When Rb2BaPt2(CN)8 in P4/mmm is calculated with DFT-r2SCAN, the minimum carbon–nitrogen bond distance d_min is 1.16 Å, the minimum platinum–carbon bond distance d_min is 1.98 Å, the minimum barium–nitrogen bond distance d_min is 2.91 Å and the minimum rubidium–nitrogen bond distance d_min is 3.33 Å.
We ran r2SCAN+rVV10 on VNi3P3 in P21/m and found that its atomic volume is 12 Å3/atom.
We ran DFT-r2SCAN on Ba3Ga2Ge4O14 in P321 and found that its splitting of the top two valence bands is 0.00 eV.
We ran DFT-r2SCAN on BiCdS2Br in C2/m and found that its bulk modulus B0 is 39 GPa.
We ran DFT-r2SCAN on TiNi4P2 in P42/mnm and found that its bulk modulus B0 is 208 GPa.
We ran DFT-HSE06 on K2AgMnBr6 in C2/m and found that its theoretical spin-resolved band gap (one channel) is 4.25 eV.
When YIn3Br6 in P21/c is calculated with r2SCAN+rVV10, the atomic volume is 34 Å3/atom.
We ran DFT-r2SCAN on a beryllium-on-germanium substitution (BeGe) in rutile germanium dioxide (substitution level 1/16) and found that its lattice parameter a is 4.406 Å, its c-axis length is 2.858 Å, its mean dopant–neighbour distance over the 6 closest atoms is 1.859 Å and its relative change in mean atomic volume is -0.621 %.